Calculated properties

crystal; symmetry; theory; bulk modulus K [GPa]
SrIn2S4; Fddd; r²SCAN+rVV10; 41
Ag3CdGa2; P-62m; r²SCAN; 85
NaMgAlB26C6N20; P3; r²SCAN; 119
Hf2SiN4; Fd-3m; GGA-PBEsol; 246
TlNbSe3; P212121; r²SCAN+rVV10; 35
LaRhO3; Pnma; r²SCAN; 191
Ti6NbRh5; Immm; r²SCAN; 196
Y3Fe4Al2; P-1; r²SCAN; 82
(NH4)2TiP4O13; P-1; r²SCAN+rVV10; 31
C6H12Li2O12S2; P-1; r²SCAN+rVV10; 30
MgNiIn; I4mm; GGA-PBEsol; 79
Sr2Hf3O8; C2/m; GGA-PBEsol; 117
SrAg2InGa; Imm2; r²SCAN; 57
Ba16Sc7ZrMo8O48; I4/mmm; r²SCAN+U; 158
InGaSeS; R3m; r²SCAN+rVV10; 31
Nb8Ag; I4/mmm; SevenNet-0 (machine-learned potential); 158